When TiTa2Rh3 (Cmmm) is calculated with r2SCAN, the distance to the convex hull is 44 meV atom⁻¹, the E_coh is 6.74 eV per atom, the DOS at the Fermi level is 0.79 per eV per atom, the Sommerfeld parameter γ from the bare DOS at E_F is 11.10 mJ/(mol K²), the ρ is 12.96 g/cm3 and the ΔH_f (incl. SOC) is -0.589 eV per atom.
We ran r2SCAN on Pd1 Sc2 Si1 (P2_1/m) and found that its distance to the convex hull is 39 meV atom⁻¹, its E_coh is 5.07 eV per atom, its DOS at the Fermi level is 0.20 per eV per atom, its Sommerfeld parameter γ from the bare DOS at E_F is 1.84 mJ/(mol K²) and its ρ is 4.95 g/cm3.